First-principles data

We ran r²SCAN on Sc4GeTeSe2 [P2/m] and found that its unscreened plasma energy of free electrons is 3.60 eV, its least unscreened plasma energy over polarisations is 2.83 eV, its lowest plasmon is 17.52 eV, its sunlight absorbed by an opaque piece is 59 %, its daylight through a 10 nm film is 42 % and its width of hyperbolic range is 0.17 eV. When calcium pentafluoroaluminate [P2_1/c] is calculated with r²SCAN, the electronic permittivity by r2SCAN is 1.97. We ran r²SCAN+U+rVV10 on Fe2Sb2O(CO2)2F14 [P1] and found that its density is 3.42 g/cm³ and its energy above competing phases is 30 meV/atom. When CuCdSnO4 [Imma] is calculated with r²SCAN+U, the energy above hull is 21 meV/atom, the density is 6.67 g/cm³ and the formation energy with spin-orbit coupling is -1.445 eV/atom. When HgBeS2 (mercury beryllium sulfide) [P-4m2] is calculated with r²SCAN, the shear modulus is 30.8 GPa, the Young's modulus is 81.4 GPa, the Poisson ratio is 0.32, the density is 5.83 g/cm³, the hydrostatic bulk modulus is 74.6 GPa and the universal anisotropy index is 0.42. We ran r²SCAN+rVV10 on Ba6P3O [Cmc2_1] and found that its field gradient Vzz (O) is -0.98 ×10²¹ V/m², its field gradient's asymmetry (O) is 0.02, its quadrupole coupling size (O) is 0.604 MHz and its highest NQR line (O) is 0.181 MHz. When ordered Ba0.5Sr0.5F2 [P4/mmm] is calculated with r²SCAN, the volume is 18 Å³ per atom. When TiNb4N10 (titanium niobium nitride) [P4/mmm] is calculated with r²SCAN, the volume is 12 Å³ per atom. We ran r²SCAN+rVV10 on BiZn3O3F5 [P2_1/m] and found that its density is 6.35 g/cm³, its energy above competing phases is 76 meV/atom and its cohesive energy is 3.74 eV/atom. When Mg3Ga2Al2 [Immm] is calculated with r²SCAN, the elastic constant (C11) is 79.2 GPa, the elastic constant (C12) is 44.6 GPa, the elastic constant (C13) is 35.9 GPa, the elastic constant (C22) is 92.0 GPa, the elastic constant (C23) is 50.3 GPa and the elastic constant (C33) is 108 GPa. We ran HSE06 + SOC on holes in YP3O9 [Cc] (remark: The holes are so heavy that they may hop rather than move in bands, which the calculation assumes) and found that its Seebeck coefficient at 300 K (doping 1e+18 per cm³) is 735 μV/K, its Seebeck coefficient at 300 K (doping 1e+19 per cm³) is 537 μV/K, its Seebeck coefficient at 300 K (doping 1e+20 per cm³) is 339 μV/K and its Seebeck coefficient at 300 K (doping 1e+21 per cm³) is 144 μV/K. We ran HSE06 on PtAlPb intermetallic [F-43m] (remark: without LO-TO splitting) and found that its highest zone-center phonon frequency is 191 cm⁻¹. When Pb4GeTeS4 [R3m] is calculated with HSE06, the calculated least direct gap is 0.88 eV. We ran r²SCAN + SOC on anti-Ruddlesden-Popper Ca4Sb2O [I4/mmm] and found that its undoped Seebeck coefficient (a, 600 K) is -303 μV/K, its undoped Seebeck coefficient (a, 900 K) is -208 μV/K, its undoped Seebeck coefficient (c, 600 K) is 380 μV/K and its undoped Seebeck coefficient (c, 900 K) is 266 μV/K. When Ba2Cu3O4F2 [I4/mmm] is calculated with r²SCAN+U, the electrons per atom (filled shells, F 2p) is 5.7 and the band centre from the valence band top (filled shells, F 2p) is -4.47 eV. We ran PBEsol on vanadium diphosphide [C2/m] and found that its lowest optical phonon at the zone centre (negative if imaginary) is 220.9 cm⁻¹.